Simulation summary

- AuIrTe4 (P2/m): r2SCAN+rVV10 ρ_calc 9.38 g/cm3, signed distance to the hull of all other phases (positive above) -24 meV per atom, cohesive energy 3.81 eV/atom, DOS(E_F) 0.14 per eV per atom
- ZnBaOSe (Cmcm), T/K = 300: DFT (r2SCAN) grain-interior phonon thermal conductivity parallel to a at 100 nm grain size 1.7 W m-1 K-1, κ_L along b in a single 100 nm grain 1.1 W m-1 K-1, c-axis lattice thermal conductivity of a single 100 nm grain 2.5 W m-1 K-1
- Ga₃CuP₂Se₂ (P4̄m2), holes: HSE06 + spin-orbit coupling Seebeck coefficient S at T = 900 K and doping concentration 1e+18 cm⁻³ 704 uV/K, Seebeck coefficient S at T = 900 K and doping concentration 1e+19 cm⁻³ 507 uV/K, Seebeck coefficient S at T = 900 K and doping concentration 1e+20 cm⁻³ 313 uV/K, Seebeck coefficient S at T = 900 K and doping concentration 1e+21 cm⁻³ 142 uV/K
- RuTa₂Sc (Immm): DFT (r2SCAN) n(Sc 3d) per atom summed over filled states 1.8, occupied Sc 3d band center relative to the Fermi level -1.94 eV, n(Ta 5d) per atom summed over filled states 4.0, occupied Ta 5d band center relative to the Fermi level -1.94 eV, n(Ru 4d) per atom summed over filled states 7.4, occupied Ru 4d band center relative to the Fermi level -2.52 eV
- Rh₂RuTi₃ (P4/mmm): HSEsol atomic volume 14 Å³ per atom
- Sr2Al7Si (P-4m2), neutral Al vacancy (site 4 of 5), 40-atom cell, from the pure elements: rMS-RPBEl (remark: doubtful: it includes the strain energy of another functional's geometry) E_form 0.4 eV
- Hf2AlC MAX phase (P63/mmc): r2SCAN+SOC atomic volume 17 Å³ per atom
- ZrSc₃N₃ (I4̄3m): DFT (r2SCAN) real relative permittivity (n² − k²) at 633 nm -0.43, imaginary dielectric function ε_2(633 nm) 8.6
- Ru₆Zr₅Sc (Cmmm): DFT (r2SCAN) L* value 76, CIELAB a* 4, colour coordinate b* 2, C*_ab 4
- PoSe₂ (C2/m): AMSET without the carriers' screening of phonons (r2SCAN's bands fitted to HSE06's, with spin-orbit coupling) thermoelectric power from AMSET for 10¹⁹ holes/cm³ at 600 K 418 uV/K, polar optical phonon scattering rate of holes in the pure crystal at 600 K 99.8 per ps, relative contribution of polar optical phonons to hole scattering in the pure crystal at 600 K 74 %
- FeThAsN (P4/nmm): DFT (r2SCAN) √⟨u_⊥c²⟩ of N at 298 K 0.068 Å
- ordered CsAuZnTe₁.₅Se₀.₅ (Cm): DSH theoretical E_g 3.1 eV
- TlMgAsI6 (P312): r2SCAN+rVV10 average atomic basin volume of thallium from Bader analysis 32.7 Å^3, average atomic basin volume of magnesium from Bader analysis 6.5 Å^3, average atomic basin volume of arsenic from Bader analysis 18.5 Å^3, average atomic basin volume of iodine from Bader analysis 48.6 Å^3
- TaGaZn₂N₄ (I4̄): DFT (r2SCAN) enthalpy of formation -0.7 eV/atom
- amorphous Hf49Al29Zr22 oxynitride with 13% N: r2SCAN with HSE06's shift (remark: a learned potential made the glass) theoretical band gap energy by the Tauc method 4.317 eV, n(633 nm) 2.137
- EuGa₂O₇B₂ (C2): DFT (r2SCAN) Eu-5d N(E_F) per eV per Eu atom 0.003, Eu-4f N(E_F) per eV per Eu atom 1.21, Ga-4s N(E_F) per eV per Ga atom 0.002, Ga-4p N(E_F) per eV per Ga atom 0.001, B-2p N(E_F) per eV per B atom 0.001, O-2p N(E_F) per eV per O atom 0.001
- AmCs₃Sb₂O₆ (P3̄m1): DFT (r2SCAN) J_s 0.25 T
- InIr₂RhMg₂Y₃ (Amm2): DFT (r2SCAN) enthalpy of formation -0.7 eV/atom
- Mg3Au (P63/mmc): DFT (r2SCAN) Fermi-level density of states 0.27 per eV per atom
- Pd₆La₂B (P3̄m1): DFT (r2SCAN) electric field gradient V_zz at La -11.4 ×10²¹ V/m², asymmetry parameter of the electric field gradient at La 0.00, magnitude of the La quadrupole coupling constant 56.9 MHz, highest-frequency La NQR line 12.2 MHz, electric field gradient V_zz at Pd 11.2 ×10²¹ V/m², asymmetry parameter of the electric field gradient at Pd 0.92
- rhombohedral LaAlO3 (R-3c), Ca on La's site next to Mg on Al's site: PBE0 (remark: a level of Ca_La–Mg_Al may be missing) E_b (Ca_{La}⁰ + Mg_{Al}⁰ -> (Ca_{La}-Mg_{Al})⁰, positive = bound) 0.68 eV
- C₁₁H₁₄N₂O₆S (P2₁): hybrid DFT (HSE06) theoretical minimum direct band gap 4.74 eV, theoretical SOC-corrected band gap 4.74 eV
- (312̄)-oriented ordered Ba₀.₂Sr₀.₈O surface (C2/m), terminated by BaSr₄O₅ over BaSr₄O₅, from the bulk band edges: DFT (r2SCAN) surface EA 0.4 eV
- VTa₃Hf₂C₆ (P3̄m1): DFT (PBEsol) density of states within about 0.4 eV of the Fermi energy 0.321 states/eV per atom, Hill shear modulus 215.5 GPa, Young's modulus (Voigt–Reuss–Hill average) 523.1 GPa, C11 580.3 GPa, C12 147.4 GPa, C13 185.0 GPa